{"compound": "Ta8Ni7B6", "space_group": "R-3", "method": "DFT (r2SCAN)", "bulk modulus B [GPa]": 229}